First-principles data

Calculations on TiAgZn2 in P4/mmm with r²SCAN yield a unit cell volume (4 atoms) of 61.92 Å³ and a volume per atom of 15.48 Å³.
With r²SCAN, we obtain for Zr2TlC in P63/mmc a unit cell volume (Z = 2) of 148.4 Å³ and a volume per atom of 18.55 Å³.